Calculated properties

With r²SCAN shifted to the HSE06 gap, we obtain for BaP3NO11 in #14 a refractive index extrapolated to infinite wavelength of 1.56, an ion-clamped dielectric constant of 2.43, a n(589 nm) of 1.58, a static electronic birefringence of 0.134, an optical birefringence at 589 nm of 0.149 and a Vd of 45.
With r²SCAN shifted to the HSE06 gap, we obtain for EuMnOSe in Cmc21 a refractive index extrapolated to infinite wavelength of 2.48, an ion-clamped dielectric constant of 6.17, a n(589 nm) of 2.91, a static electronic birefringence of 0.036, an optical birefringence at 589 nm of 0.272 and a threshold energy for direct absorption of 1 per micrometer of 1.87 eV.
Calculations on PbVO2(PO4) in #14 with r²SCAN shifted to the HSE06 gap yield a refractive index extrapolated to infinite wavelength of 2.10, an ion-clamped dielectric constant of 4.40, a n(589 nm) of 2.18, a static electronic birefringence of 0.159, an optical birefringence at 589 nm of 0.184 and a Vd of 18.
Calculations on RbK3Au2Sb2 in #6 with r²SCAN+rVV10 shifted to the HSE06 gap yield a refractive index extrapolated to infinite wavelength of 2.73, an ion-clamped dielectric constant of 7.46, a n(589 nm) of 3.51, a static electronic birefringence of 0.619, an optical birefringence at 589 nm of 1.220 and a threshold energy for direct absorption of 1 per micrometer of 1.90 eV.